First-principles data

CB electrons in BiScV2O8 (space group No. 164) was studied in r2SCAN + spin-orbit coupling, where its Seebeck coefficient at 300 K and a carrier concentration of 1e+18 cm⁻³ equals -636 μV K⁻¹, its Seebeck coefficient at 300 K and a carrier concentration of 1e+19 cm⁻³ equals -437 μV K⁻¹, its Seebeck coefficient at 300 K and a carrier concentration of 1e+20 cm⁻³ equals -241 μV K⁻¹ and its Seebeck coefficient at 300 K and a carrier concentration of 1e+21 cm⁻³ equals -64 μV K⁻¹. Within HSE06, the neutral Ga vacancy (V_Ga) in WGa4 (space group No. 229) (simulation box of 40 atoms) is found to have a calculated energy of the lowest unoccupied state relative to the highest occupied state of 0.000 eV and a largest on-site spin moment of 0.135 μB. CuInS2(101) (I-42d) with a HfSe2(0001) (P-3m1) overlayer was studied in r2SCAN+rVV10 with HSE06 band edges, where its VBM of HfSe2 relative to CuInS2 equals -0.252 eV and its CBM of HfSe2 relative to CuInS2 equals -0.442 eV. the (10-10) D019 trititanium aluminide surface (terminated by 2 Ti over TiAl) was studied in r2SCAN, where its work function Φ equals 3.48 eV. Within r2SCAN+rVV10, C22H4F8O2 (space group No. 2) is found to have an E above hull of 296 meV/atom, an E_coh per atom of 5.80 eV/atom and a D_calc of 2.03 g/cc. Within r2SCAN, the Mössbauer hyperfine parameters of 119Sn in La2Ag3Sn2 (space group No. 12) is found to have a Sn isomer shift δ (vs. CaSnO3 or SnO2) of 1.94 mm/s, a quadrupolar splitting for Sn of 1.44 mm/s, a Vzz at the Sn nucleus of -16.0 ×10²¹ V/m² and a η of the EFG at Sn of 0.72. La(OH)2I (space group No. 11) was studied in r2SCAN, where its size of the I NMR quadrupolar coupling CQ equals 223 MHz and its I NQR frequency ν_NQR (highest line) equals 66.2 MHz. Within r2SCAN, BaRuIrB2 (space group No. 119) is found to have a C11 of 208 GPa, a C12 of 39.0 GPa, a C13 of 68.0 GPa, a C33 of 121 GPa, a C44 of 21.7 GPa and a C66 of 123 GPa. Within PBEsol, Zr3B4C (space group No. 166) is found to have an atomic volume of 10.8 Å³/atom. Within r2SCAN, MoNiPt2 (space group No. 59) is found to have an average QTAIM charge of Mo of 1.18 e, an average QTAIM charge of Ni of 0.10 e and an average QTAIM charge of Pt of -0.64 e. Within r2SCAN + spin-orbit coupling, ordered Mg0.5Zn0.5Se (space group No. 115) is found to have a valence-band split-off energy of 0.37 eV, a spin splitting of the valence band of 0.00 meV and a conduction-band spin splitting of 0.00 meV. Within HSE06, eta-Ti3N2 (space group R-3m) is found to have a DOS within ~0.4 eV of EF of 0.311 states/eV per atom. Within PBEsol, a slab cut parallel to the (010) plane of PdNi2P (approximately 8 Å thick, indexed in the ordered unit cell, with Rh on the outermost Pd sites) is found to have a work function Φ of 4.72 eV. Free holes in ZnPdPt2O6 (space group No. 65) was studied in HSE06 + spin-orbit coupling, where its Seebeck coefficient at 300 K and a carrier concentration of 1e+18 cm⁻³ equals 641 μV K⁻¹, its Seebeck coefficient at 300 K and a carrier concentration of 1e+19 cm⁻³ equals 443 μV K⁻¹, its Seebeck coefficient at 300 K and a carrier concentration of 1e+20 cm⁻³ equals 252 μV K⁻¹ and its Seebeck coefficient at 300 K and a carrier concentration of 1e+21 cm⁻³ equals 85 μV K⁻¹. Within r2SCAN+rVV10, C34H30N4S2 (space group No. 2) is found to have a Vzz at the S nucleus of 15.8 ×10²¹ V/m², a η of the EFG at S of 0.34, a size of the S NMR quadrupolar coupling CQ of 26.5 MHz and a S NQR frequency ν_NQR (highest line) of 13.5 MHz. The (40-1) surface of EuCu2Sn2 (space group C2/m) (ending in Cu over EuSn2) was studied in r2SCAN, where its γ_surf equals 0.71 J/m2.